Compound, Symmetry, Theory, Longitudinal speed of sound [km/s], Transverse speed of sound [km/s], Debye temperature [K], experiment
lithium molybdate (Li2MoO4), R-3, DFT (PBE), 4.75, 2.48, 340, -
indium arsenide (InAs), -, RPBE, 3.85, 2.18, 229, "longitudinal speed of sound = 4.35 km/s, transverse speed of sound = 2.35 km/s, Debye temperature = 247 K (zinc blende)"
potassium (K), Im-3m, vdW-DF3-opt2, 2.46, 1.18, 89.6, "longitudinal speed of sound = 2.23 km/s (298 K), transverse speed of sound = 1.23 km/s (bcc), Debye temperature = 100 K (bcc, 298 K)"